Simulation summary

When rhombohedral Ti3VC2 (space group R-3m, no. 166) is calculated with PBEsol, the cell volume V (hexagonal axes) is 440.7 Å³, the number of atoms in the cell is 36 and the volume per atom is 12.24 Å³.
We ran PET-OMat-S (machine-learned potential) on tetragonal CuAl3In2Se8 (space group P-4, no. 81) and found that its unit cell volume (Z = 1) is 369.2 Å³ and its volume per atom is 26.37 Å³.
When tetragonal Hf2Pt3 (space group I4/mmm, no. 139) is calculated with r²SCAN, the unit-cell volume (Z = 2) is 176.2 Å³.
When orthorhombic bismuth oxyselenide (space group Pnma, no. 62) is calculated with r2SCAN+D4, the conventional cell volume (20 atoms) is 399.2 Å³ and the volume per atom is 19.96 Å³.
We ran HSE06 on 2H-indium(III) arsenide and found that its unit cell volume (Z = 2) is 113.9 Å³ and its volume per atom is 28.48 Å³.
We ran r2SCAN+rVV10 on tetragonal HgInP2 (space group I-42m, no. 121) and found that its cell volume V (16 atoms) is 416.6 Å³ and its volume per atom is 26.04 Å³.
We ran PBE on RhAl (space group R-3m) and found that its conventional cell volume (hexagonal axes, 6 atoms) is 81.82 Å³.
When orthorhombic Cd4SSeTe2 (space group Amm2, no. 38) is calculated with Stillinger-Weber (force field), the unit-cell volume is 478.9 Å³ and the number of formula units Z is 2.
We ran r²SCAN on zinc(II) oxide and found that its unit cell volume is 47.24 Å³ and its number of formula units Z is 2.
When monoclinic ordered Ga0.5Al0.5P0.75As0.25 (space group Cm, no. 8) is calculated with GFN1-xTB (tight binding), the cell volume (16 atoms) is 352.5 Å³.
We ran r²SCAN on hexagonal CaInSn (space group P63/mmc, no. 194) and found that its cell volume is 344.9 Å³ and its number of formula units Z is 4.
We ran PET-OMat-S+D3(BJ) (machine-learned potential) on Ga2TeS (space group P63mc) and found that its cell volume V is 205.2 Å³ and its number of atoms in the cell is 8.